| Formula | Symmetry | Theory | Remark | Result |
|---|---|---|---|---|
| PbSSeZn | P3m1, trigonal | MACE-MPA-0+D3(BJ) (machine-learned potential) | - | cell volume V (Z = 2) 201.8 Å³ |
| Mo4NbW | P-3m1, trigonal | r2SCAN | - | cell volume V (6 atoms) 96.12 Å³ |
| Hf2InC MAX phase | P63/mmc | PBEsol | - | cell volume V 137.8 Å³; number of formula units Z 2 |
| N3WY | Pmc2_1, orthorhombic | r2SCAN | - | cell volume V 129.9 Å³; number of formula units Z 2; volume per atom 12.99 Å³ |
| HfZrFe2H6 | Amm2 | r2SCAN | - | cell volume V (20 atoms) 158.0 Å³ |
| Mo3S8V | Pmm2, orthorhombic | GFN1-xTB (tight binding) | doubtful: it relaxed to a cell whose proportions differ from the given one's by over 8% | cell volume V 206.0 Å³; number of atoms in the cell 12 |
| CdSb2Sn | Pmn2_1, orthorhombic | r2SCAN | - | cell volume V 281.8 Å³; number of atoms in the cell 8 |
| GeMg3O | Pm-3m, cubic | PBEsol | - | cell volume V (Z = 1) 74.54 Å³ |